DFT results

* Lu1 Te2 Tl1 in R$\bar{3}$m: r²SCAN+rVV10 bulk modulus 38 GPa
* Bi3 O7 Ta1 in P$\bar{1}$: r²SCAN bulk modulus 84 GPa
* Bi2 Cs2 Pt1 in Cmcm: PET-OMat-S (machine-learned potential) bulk modulus 14 GPa
* Rb2Sc4O7 in P-31m: r²SCAN bulk modulus 108 GPa
* Ag1 Sb1 Sr1 in P$\bar{6}$m2: GGA-PBEsol bulk modulus 50 GPa
* Er3 Fe2 Si3 in Cmcm: r²SCAN bulk modulus 99 GPa
* O12 Tb4 Ti3 in P$\bar{1}$: r²SCAN bulk modulus 190 GPa
* Ba1 Ge1 O6 Te1 in P312: r²SCAN bulk modulus 106 GPa
* Ir1 Mg2 Sn1 in P6$_3$/mmc: r²SCAN bulk modulus 103 GPa
* Pd3Au2Sb2 in C2/m: r²SCAN bulk modulus 120 GPa
* Ag2 Ba1 In1 Mg1 in I$\bar{4}$m2: r²SCAN bulk modulus 44 GPa
* Br1 Re3 S4 in P2$_1$/c: r²SCAN bulk modulus 20 GPa
* Ru1 Se4 W2 in P$\bar{1}$: r²SCAN bulk modulus 50 GPa
* Li2 O5 Te2 in P2$_1$: r²SCAN bulk modulus 31 GPa
* ZrPt2Zn in Pmmn: r²SCAN bulk modulus 191 GPa
* Ir1 N1 Si1 Sr1 in P4/nmm: r²SCAN bulk modulus 132 GPa
* Ga1 Hf1 Rh6 in P4/mmm: r²SCAN bulk modulus 239 GPa
* Hf2 In1 W1 in P4/mmm: r²SCAN bulk modulus 141 GPa
* Al3 Si2 Sr3 in Cmcm: r²SCAN bulk modulus 47 GPa
* Al2 S4 Sr1 in Cccm: r²SCAN bulk modulus 40 GPa
* Ba1 Li1 N1 in P4$_2$/mmc: GGA-PBEsol bulk modulus 48 GPa
* Pt4 Sc3 Y1 in P4/mmm: r²SCAN bulk modulus 142 GPa
* In3 N4 Y1 in Cm: r²SCAN bulk modulus 131 GPa
* Ga1 S1 Y2 in R$\bar{3}$m: r²SCAN bulk modulus 78 GPa